Computed values

hybrid DFT (HSE06) gives SrB2S4 [R-3] a theoretical least direct gap of 3.84 eV.
DFT (r2SCAN) predicts that Cs₄Rb₂Zn₂O₅ [C2/m, No. 12] has a hole mass (along b) of 11 m_e, a hole mass (at 16° from [101]) of 12 m_e and a hole mass (at 17° from [10−1]) of 32 m_e.